Computed values

According to PET-OMAD-S (machine-learned potential), ZnHgV₂O₇ (space group C2, no. 5) has a volume of the unit cell (Z = 2) of 288.3 Å³ and a volume per atom of 13.10 Å³.
According to r2SCAN+D3, Ca₂Mg₅Si₈O₂₂(OH)₂ (space group C2/m, no. 12) has a volume of the unit cell (Z = 2) of 893.0 Å³ and a volume per atom of 10.89 Å³.
According to r2SCAN, Ti₃WAl₂ (space group P3̄m1, no. 164) has a unit cell volume (Z = 1) of 95.60 Å³.
According to r2SCAN+rVV10, magnesium indium selenide (space group Imma, no. 74) has a unit cell volume of 712.6 Å³ and a number of formula units Z of 4.
At the r2SCAN+rVV10 level, GaRe2Se5 (space group P-1) shows a conventional cell volume (48 atoms) of 1070 Å³.
According to r2SCAN, Na₂TcF₆ (space group P3̄m1, no. 164) has a volume of the unit cell of 115.3 Å³ and a number of atoms in the cell of 9.
According to PBEsol, Co₄Fe₃Ni (space group P4̄m2, no. 115) has a unit-cell volume (8 atoms) of 85.60 Å³.
According to PBEsol, CaMg₂Bi₂ (space group P3̄m1, no. 164) has a cell volume of 147.4 Å³ and a number of atoms in the cell of 5.
According to r2SCAN+D3, Eu₂Bi₂Te₂S₃ (space group P3̄m1, no. 164) has a unit cell volume of 261.4 Å³ and a number of atoms in the cell of 9.
According to r2SCAN, In₅Bi (space group R32, no. 155) has a volume of the unit cell (hexagonal axes, 18 atoms) of 500.0 Å³.
At the r2SCAN+D4 level, LiZn₃Sb₅ (space group P4̄3m, no. 215) shows a cell volume V of 245.6 Å³, a number of atoms in the cell of 9 and a volume per atom of 27.29 Å³.
According to MS0, Sc₂PdSi₂ (space group P4/mbm, no. 127) has a cell volume (Z = 2) of 169.4 Å³ and a volume per atom of 16.94 Å³.
According to PBEsol, Ti₃InGe (space group Pm3̄m, no. 221) has a conventional cell volume of 101.4 Å³ and a number of atoms in the cell of 5.
At the SevenNet-0 (machine-learned potential) level, Pb₄CdS₃Te₂ (space group C2/m, no. 12) shows a unit cell volume (20 atoms) of 572.7 Å³.
At the HSE06 level, zinc monoxide (space group P31m, no. 157) shows a volume of the conventional unit cell (46 atoms) of 582.8 Å³ and a volume per atom of 12.67 Å³.
According to PBEsol, ScGaO3 (space group Pnma) has a cell volume of 199.9 Å³ and a number of formula units Z of 4.
According to PBEsol, PtPd₂Al (space group P4/mmm, no. 123) has a volume of the conventional unit cell (Z = 1) of 57.32 Å³.
According to LDA, ordered W₀.₅Mo₀.₅Te₂ (space group Pm, no. 6) has a cell volume (12 atoms) of 295.9 Å³.
According to PBEsol, Ba₂PtPd (space group P2₁/m, no. 11) has a cell volume V (Z = 2) of 227.1 Å³.
According to RPBE, Hg₂Zn₂S₃Se (space group Pm, no. 6) has a conventional cell volume of 199.1 Å³ and a number of formula units Z of 1.
According to r2SCAN, TiAl3-type NbGa₃ has a unit cell volume (Z = 2) of 125.4 Å³.
At the BLYP level, ordered Mg₀.₅Zn₀.₅Se₀.₁₂₅Te₀.₈₇₅ (space group Pmm2, no. 25) shows a volume of the conventional unit cell (16 atoms) of 524.0 Å³.
According to r2SCAN, Ti₃Nb₂Mn₅ (space group Amm2, no. 38) has a conventional cell volume (80 atoms) of 1198 Å³.
At the PBEsol level, rock-salt zirconium(III) nitride shows a volume of the conventional unit cell (8 atoms) of 94.97 Å³.